First-principles data

Calculations on Rb2NiS2 in #71 with r2SCAN+rVV10 yield a unit cell volume (Z = 2) of 243.0 Å³.
With GFN1-xTB (tight binding), we obtain for PbSi3C2Ge2 in P3m1 a unit cell volume of 138.4 Å³, a number of atoms in the cell of 8 and a volume per atom of 17.29 Å³.
With r2SCAN+rVV10, we obtain for Ti4O7 in #12 a unit cell volume of 233.2 Å³ and a number of atoms in the cell of 22.
With MS-PBEl, we obtain for Pb5SnS5Se in #6 a unit cell volume (12 atoms) of 326.7 Å³.
With DFT-PBEsol, we obtain for Mo2RuNiSi2 in #160 a unit cell volume (hexagonal axes) of 270.7 Å³ and a number of formula units Z of 3.
Calculations on Ba3ZrTi2O9 in #123 with DFT-PBEsol yield a unit cell volume (15 atoms) of 199.8 Å³.
With DFT (r2SCAN), we obtain for Li3Ag in #225 a unit cell volume (16 atoms) of 267.5 Å³.
With vdW-DF-cx, we obtain for MoRh4 in #139 a unit cell volume of 140.2 Å³ and a number of atoms in the cell of 10.
With hybrid DFT (HSE06), we obtain for W3Ir in #223 a unit cell volume of 123.3 Å³, a number of atoms in the cell of 8 and a volume per atom of 15.41 Å³.
With hybrid DFT (HSE06), we obtain for MgHgZn2Te4 in #121 a unit cell volume of 506.8 Å³, a number of formula units Z of 2 and a volume per atom of 31.68 Å³.
Calculations on In6SnBi in P4/mmm with DFT (r2SCAN) yield a unit cell volume of 220.2 Å³ and a number of atoms in the cell of 8.
Calculations on SnSiO4 in #3 with rigid-ion Morse (force field) yield a unit cell volume (18 atoms) of 265.7 Å³ and a volume per atom of 14.76 Å³.
With DFT (r2SCAN), we obtain for Pb2SnMgTeS3 in #2 a unit cell volume (16 atoms) of 419.5 Å³.
With SCAN, we obtain for Sc4Au4Sn3Ge in #215 a unit cell volume (12 atoms) of 257.3 Å³ and a volume per atom of 21.44 Å³.
With DFT (r2SCAN), we obtain for D03 Fe3Co a unit cell volume (16 atoms) of 182.4 Å³.
With optB88-vdW, we obtain for AgH in P63mc a unit cell volume (Z = 2) of 47.09 Å³.